r2SCAN with HSE06 band edges gives a germanium vacancy in trigonal BaGe4O9 (P321, #150) (Wyckoff position 6g (0.15, 0.66, 0.59), chemical potential limit giving the lowest defect formation energy) (remark: The perfect crystal gains by a distortion that a defect or a carrier set off in another calculation, so it is probably unstable at 0 K, and these numbers are for the undistorted form) a formation energy (charge +3, Fermi level at VBM) of 0.02 eV, a formation energy (charge +1, Fermi level at VBM) of 3.17 eV, a formation energy (charge 0, Fermi level at VBM) of 5.39 eV, a formation energy (charge -1, Fermi level at VBM) of 8.39 eV and a formation energy (charge -2, Fermi level at VBM) of 11.47 eV.